Q: What does r2SCAN with HSE06 band edges give for K_Li in K₂LiGaF₆ (Fm-3m) (remark: further charges may be stable)?
A: The zero phonon line (electron capture at charge +1) is 6.88 eV, the relaxation energy (electron capture at charge +1) is 2.99 eV, the mean phonon energy (electron capture at charge +1) is 49 meV, the lower bound on the Huang Rhys factor (electron capture at charge +1) is 60.6, the classical barrier to nonradiative capture (electron capture at charge +1) is 1.27 eV and the emission peak if radiative (electron capture at charge +1) is 3.89 eV.